Computed values

crystal  space group  case  method  remark  result
Al2AsP  I-42d  holes  r2SCAN + SOC  -  Seebeck coefficient at 600 K (doping 1e+18 per cm³) 656 μV/K; Seebeck coefficient at 600 K (doping 1e+19 per cm³) 459 μV/K; Seebeck coefficient at 600 K (doping 1e+20 per cm³) 269 μV/K; Seebeck coefficient at 600 K (doping 1e+21 per cm³) 113 μV/K
orthorhombic Sc-Mn-Al compound Sc8MnAl2  No. 71  -  r2SCAN  -  volume 21.8 Å³ per atom
monoclinic K3CaHP2O8  No. 12  -  r2SCAN  has imaginary modes; without LO-TO splitting  highest zone-center phonon 1530 cm⁻¹
tetragonal Ba-Rh-Ir-Sn compound BaRhIrSn2  No. 129  -  r2SCAN  -  elastic constant (C11) 131 GPa; elastic constant (C12) 78.0 GPa; elastic constant (C13) 86.6 GPa; elastic constant (C33) 129 GPa; elastic constant (C44) 35.1 GPa; elastic constant (C66) 15.7 GPa
tetragonal Ba-Ag-Zn-Al compound Ba2Ag3ZnAl4  No. 115  neutral Ag-on-Al antisite (site 1 of 3), supercell size: 40 atoms  HSE06  -  density of states within about 0.4 eV of the Fermi level 0.510 states/eV per atom
orthorhombic Sr-In-Bi compound SrInBi4  No. 63  -  r2SCAN+rVV10  -  nearest neighbours (Bi–Bi) 3.05 Å; nearest neighbours (In–Bi) 3.40 Å; nearest neighbours (Sr–In) 3.42 Å
monoclinic Pt-Pd-Cu compound PtPd2Cu6  No. 12  -  HSE12  -  theoretical band gap 0.00 eV
rhombohedral ordered Ga0.8Al0.2Sb  No. 160  Al vacancy  r2SCAN+rVV10 with HSE06 band edges  -  unpaired electrons (charge +1) 0.00; unpaired electrons (charge -1) 0.00; unpaired electrons (charge -2) 1; unpaired electrons (charge -3) 0.00